First-principles data

According to r2SCAN+rVV10, C3H14Cl5N [Cc] has a calculated least direct gap of 6.38 eV. According to r2SCAN+rVV10, 3R-molybdenum diselenide has a calculated least direct gap of 1.55 eV. In the lab, MoSe2 (P63/mmc) shows a smallest direct gap of 1.55 eV (single crystal, 300 K, A exciton transition energy, exciton binding not added, piezoreflectance). At the HSE06 level, ScSe3Y [Cmcm] shows a calculated least direct gap of 1.40 eV. According to HSE06, Nd2MgTiO6 [P21/c] (remark: 4f levels left out) has a calculated least direct gap of 5.11 eV and a calculated band gap with spin-orbit coupling of 5.01 eV. According to HSE06, K3MnRh3S8 [R-3m] has a calculated least direct gap of 1.33 eV. According to HSE06, P2Se [Pm] has a calculated least direct gap of 1.82 eV and a calculated band gap with spin-orbit coupling of 1.38 eV. According to HSE06, O5ReY2 [I4/m] has a calculated least direct gap of 2.04 eV, a calculated band gap with spin-orbit coupling of 1.90 eV and a calculated least direct gap with spin-orbit coupling of 1.92 eV. At the HSE06 level, SbF5 (antimony pentafluoride) [C2/c] shows a calculated least direct gap of 6.34 eV, a calculated band gap with spin-orbit coupling of 6.33 eV and a calculated least direct gap with spin-orbit coupling of 6.35 eV.